Calculated properties

r²SCAN gives Ge<sub>3</sub>Sc<sub>8</sub>SeTe<sub>4</sub> (R-3m, No. 166) (remark: metallic, and in good metals electrons carry most of the heat) a bulk-to-shear modulus ratio of 1.52, a P-wave velocity V<sub>P</sub> of 5.14 km/s, a sound velocity v<sub>T</sub> (shear mode) of 3.04 km/s, a v<sub>m</sub> of 3.37 km/s, a Debye temp. of 352 K and a minimum lattice thermal conductivity of 0.77 W/(m·K). r²SCAN gives TiRuRhGa (F-43m) (at 600 K) a heat-carrier mean free path (median) of 14 nm, a κ-weighted median phonon speed of 2.7 km/s and a median phonon scattering time for heat-carrying modes of 6.0 ps. GGA-PBEsol predicts that ordered Mg<sub>0.25</sub>Cd<sub>0.5</sub>Zn<sub>0.25</sub>Se (Pm, No. 6) (at 1 GPa) (remark: doubtful) has a ⟨ε<sub>∞</sub>⟩ of 6.652 and a mean long-wavelength refractive index of 2.579. HSE06+D3(BJ) gives BTe (P-3m1, No. 164) a computed smallest valence-to-conduction band gap at the same k-point of 3.371 eV. r²SCAN gives AgTa2F11 (Ibam) a computed lowest direct bandgap including spin-orbit interaction of 3.02 eV. GGA-PBEsol gives AuBa<sub>2</sub>Ir (R3m, No. 160) a cell volume per atom of 36.7 Å3/atom. r²SCAN+rVV10 shifted to the HSE06 gap predicts that C<sub>6</sub>H<sub>14</sub>Cl<sub>5</sub>MoN<sub>2</sub>O<sub>2</sub> (P-1, No. 2) has a zero-frequency electronic refractive index of 1.76, an ε<sub>inf</sub> of 3.10, a n(589 nm) of 1.80, a birefringence Δn at long wavelengths of 0.106, a birefringence Δn at 589 nm of 0.114 and a reciprocal dispersive power of 25. PBEsol+DMFT at 600 K with U = 5 eV gives cubic perovskite FeO<sub>3</sub>Sr (u: 5.0, double counting: following, bands: pbesol, kelvin: 600) a percentage of magnetic-ion-derived states at the poorer edge of the DMFT gap E<sub>g</sub>, reported as 0 if E<sub>g</sub> is zero or set by a wide band of 0.00 %. r²SCAN+rVV10 predicts that SrAsS3 (P1) has a single-crystal elastic constant C11 of 23.3 GPa, a single-crystal elastic constant C12 of 23.9 GPa, a single-crystal elastic constant C13 of 22.6 GPa, a single-crystal elastic constant C22 of 41.0 GPa, a single-crystal elastic constant C23 of 23.2 GPa and a single-crystal elastic constant C33 of 58.2 GPa. HSE06 + spin-orbit coupling predicts that electrons in the conduction band of AgBaInSe<sub>3</sub> (P2<sub>1</sub>/m, No. 11) has a maximum S²σ/τ at 300 K of 3.0 ×10¹⁰ W/(m K² s), a maximum S²σ/τ at 600 K of 13 ×10¹⁰ W/(m K² s) and a maximum S²σ/τ at 900 K of 22 ×10¹⁰ W/(m K² s). PET-OMat-S (machine-learned potential) predicts that SeSn<sub>3</sub>Te<sub>2</sub> (P-3m1, No. 164) (P3m1-type order, 17% pairs of dissimilar atoms) has a formation energy of -0.34 eV per atom. PBEsol + spin-orbit coupling gives HfRh4Zn2In (P4/mmm) a relative increase in electrical resistivity with temperature at 300 K of 0.36 % per K, a 77 K resistivity of 1.4 uOhm cm, a ρ<sub>wire</sub> (8 nm, 300 K, best of three axes) of 22 uOhm cm, a current-weighted electron mean free path at 300 K of 36 nm, a Drude lifetime τ<sub>D</sub> at T = 300 K of 48 fs and an electronic thermal conductivity from the Wiedemann–Franz law at 300 K of 89 W/(m·K). r²SCAN shifted to the HSE06 gap gives BLiNa<sub>2</sub>O<sub>3</sub> (C2, No. 5) a zero-frequency electronic refractive index of 1.54, an ε<sub>inf</sub> of 2.38, a n(589 nm) of 1.56, a birefringence Δn at long wavelengths of 0.051, a birefringence Δn at 589 nm of 0.054 and a reciprocal dispersive power of 59. r²SCAN gives CaCo<sub>4</sub>Zn<sub>8</sub> (I4/mmm, No. 139) a Ca-3d N(E<sub>F</sub>) per eV per Ca atom of 0.40, a Co-3d N(E<sub>F</sub>) per eV per Co atom of 0.34 and a Zn-3d N(E<sub>F</sub>) per eV per Zn atom of 0.007. PET-OMat-S (machine-learned potential) predicts that As<sub>2</sub>HfPdSr (I-4m2, No. 119) has a lowest optical phonon frequency at Γ (imaginary shown as negative) of 63.68 cm⁻¹. r²SCAN predicts that the 189Os Mössbauer spectrum of NdOsSi<sub>3</sub> (I4mm, No. 107) has an Os Mössbauer isomer shift with respect to the ¹⁸⁹Ir source of -0.49 mm/s.